Computed values

Sc6GeTe5 (C2/m), (131) face, top layer Sc, then Sc4GeTe5; r2SCAN; work function Φ: 3.43 eV